First-principles data

* LuAg8Zn16Ga7S32 (#121): r²SCANh unit cell volume 2659 Å³, number of atoms in the cell 128
* In2PbBr2I2 (C2/m): GGA-PBEsol unit cell volume 514.0 Å³, number of atoms in the cell 14
* MgCd5S4Te2 (#8): GGA-PBEsol unit cell volume (24 atoms) 654.6 Å³
* chalcopyrite CuGaTe2 (I-42d): r²SCAN+D3 unit cell volume 429.3 Å³, number of formula units Z 4
* Ta2MoN3 (R32): GGA-PBEsol unit cell volume (hexagonal axes) 187.0 Å³, number of atoms in the cell 18
* La8As3Te4Se (#166): r²SCAN+rVV10 unit cell volume (hexagonal axes, 48 atoms) 1506 Å³, volume per atom 31.37 Å³
* Ce2Al2GeSi (#44): PET-OMat-S (machine-learned potential) unit cell volume (12 atoms) 261.8 Å³
* MgSnTe2 (P3m1): GGA-PBEsol unit cell volume 132.4 Å³, number of formula units Z 1, volume per atom 33.10 Å³
* SnBi3Sb6 (#1): r²SCAN+rVV10 unit cell volume (Z = 1) 321.3 Å³, volume per atom 32.13 Å³
* GaIn3As4 (#160): PET-OMat-S (machine-learned potential) unit cell volume (hexagonal axes) 677.3 Å³, number of formula units Z 3, volume per atom 28.22 Å³
* PtNb2S4Se2 (C2/m): rVV10 unit cell volume (Z = 2) 376.4 Å³, volume per atom 20.91 Å³
* GaAl2As3 (P3m1): CHGNet 0.3.0 (machine-learned potential) unit cell volume (Z = 2) 283.8 Å³
* AgSeO3 (#11): SevenNet-0 (machine-learned potential) unit cell volume (20 atoms) 267.3 Å³, volume per atom 13.36 Å³
* MgCd3Te4 (#7): PET-OMat-S (machine-learned potential) unit cell volume (16 atoms) 573.9 Å³
* Sc4Fe7P2 (#55): GGA-PBE unit cell volume 367.6 Å³, number of atoms in the cell 26
* ZnHgSe2 (#8): r²SCAN unit cell volume 414.8 Å³, number of formula units Z 4, volume per atom 25.92 Å³